Computed values

Zr12AuAl3 (P4/mmm) by r2SCAN → Re ε_r at 633 nm wavelength -3.9, Im(ε) at 633 nm 21